{"formula": "Y4Te3S", "sg": "Cmmm, No. 65", "xc": "r²SCAN+rVV10", "cell volume [Å³]": 432.5, "number of formula units Z": 2}
{"formula": "Bi3InS6", "sg": "R3m, No. 160", "xc": "HSE06+D3", "conventional cell volume (hexagonal axes) [Å³]": 762.9, "number of formula units Z": 3}
{"formula": "Ag3Sb4F24", "sg": "I-43d, No. 220", "xc": "DFT (r2SCAN)", "unit-cell volume [Å³]": 1884, "number of atoms in the cell": 124}
{"formula": "YNi2GeAs", "sg": "Fmm2, No. 42", "xc": "DFT (LDA)", "unit cell volume (Z = 4) [Å³]": 299.8}
{"formula": "Bi2InTe4", "sg": "R-3m, No. 166", "xc": "DFT (LDA)", "volume of the unit cell (hexagonal axes) [Å³]": 656.5, "number of formula units Z": 3}
{"formula": "In2NAs", "sg": "P3m1, No. 156", "xc": "CHGNet 0.3.0 (machine-learned potential)", "remark": "doubtful: it relaxed to a cell whose proportions differ from the given one's by over 8%", "cell volume (Z = 1) [Å³]": 86.61}
{"formula": "Zn3CdHg2Se4Te2", "sg": "Cm, No. 8", "xc": "Stillinger-Weber (force field)", "volume of the conventional unit cell (24 atoms) [Å³]": 643.6, "volume per atom [Å³]": 26.82}
{"formula": "Ga4SnSb2Te", "sg": "I-42m, No. 121", "xc": "HSEsol", "unit cell volume [Å³]": 456.5, "number of formula units Z": 2, "volume per atom [Å³]": 28.53}